DFT results

Formula; Space group; Theory; Result
Ni₂CuAl intermetallic; Fm3̄m, No. 225; r²SCAN+rVV10; unit cell volume (Z = 4) 178.4 Å³
rock-salt titanium nitride; -; GGA-PBEsol; "unit cell volume 74.32 Å³; number of atoms in the cell 8"
Ba₂MnO₄S₂U; I4/mmm, No. 139; GGA-PBEsol; "unit cell volume 370.9 Å³; number of atoms in the cell 20; volume per atom 18.55 Å³"
HfMn₄Al₈ intermetallic; I4/mmm, No. 139; r²SCAN; unit cell volume (26 atoms) 384.5 Å³